Simulation summary

Crystal, Space group, Theory, Maximum longitudinal piezoelectric modulus e [C/m2], Maximum longitudinal piezoelectric coefficient d_33* [pC/N], Largest shear piezoelectric modulus d [pC/N], Magnitude of the hydrostatic piezoelectric coefficient d_h [pC/N], Maximum longitudinal piezoelectric voltage coefficient [mV m/N], Largest squared thickness coupling factor [%]
As2O3, P2_1, r²SCAN+rVV10 and r²SCAN, 0.43, 9.2, 11.5, 4.6, 125, 4.7